DFT results

Calculations on tetragonal Hf2PdZn [P4/mmm] with r²SCAN yield a states at Fermi level with spin-orbit coupling of 0.80 per eV per atom.
With r²SCAN, we obtain for TmPtGe [Pnma] a states at Fermi level with spin-orbit coupling of 0.37 per eV per atom.
Calculations on cubic HfZrFeCo [F-43m] with r²SCAN yield a states at Fermi level with spin-orbit coupling of 0.45 per eV per atom and a cohesive energy with spin-orbit coupling of 5.45 eV/atom.
With r²SCAN, we obtain for hexagonal Hf4GaC2Te [P-6m2] a states at Fermi level with spin-orbit coupling of 0.19 per eV per atom.
Calculations on monoclinic Cu5Au [Cm] with r²SCAN yield a states at Fermi level with spin-orbit coupling of 0.30 per eV per atom.
Calculations on Tl2Ba3SrCu2HgO10 [I4mm] with r²SCAN yield a states at Fermi level with spin-orbit coupling of 0.06 per eV per atom.
Calculations on orthorhombic SrRhSb2 [Cmcm] with r2SCAN+rVV10 yield a states at Fermi level with spin-orbit coupling of 0.50 per eV per atom.
With r²SCAN, we obtain for Hf8Pd3Cu [P4/mmm] a states at Fermi level with spin-orbit coupling of 0.59 per eV per atom.
Calculations on tetragonal YPd6Au2 [P4_2/mnm] with r²SCAN yield a states at Fermi level with spin-orbit coupling of 0.41 per eV per atom.
With r2SCAN+rVV10, we obtain for CsCdBi [P4/nmm] a states at Fermi level with spin-orbit coupling of 0.09 per eV per atom.
With r²SCAN, we obtain for cubic ScHfNiCu [F-43m] a states at Fermi level with spin-orbit coupling of 0.58 per eV per atom and a cohesive energy with spin-orbit coupling of 4.93 eV/atom.
With r2SCAN+rVV10, we obtain for Rb2AuI6 [P-1] a states at Fermi level with spin-orbit coupling of 0.17 per eV per atom.